Compound, Space group, Case, Theory, Result
Co2VSi, Fm-3m, "(100) surface, ending in 2 Co over VSi", r²SCAN, work function 4.36 eV
CaLa2BiN, P4/mmm, -, r2SCAN+rVV10, bulk modulus 71 GPa
intermetallic LiMgPtSn, "F-43m, No. 216", -, r²SCAN, mean Bader basin volume (Li) 3.5 Å³; mean Bader basin volume (Mg) 6.0 Å³; mean Bader basin volume (Pt) 32.2 Å³; mean Bader basin volume (Sn) 25.0 Å³
rubidium plutonium hafnium selenide (Rb4Pu3HfSe8), "R-3m, No. 166", -, r2SCAN+rVV10, mean Bader basin volume (Rb) 28.4 Å³; mean Bader basin volume (Pu) 22.4 Å³; mean Bader basin volume (Hf) 14.1 Å³; mean Bader basin volume (Se) 36.8 Å³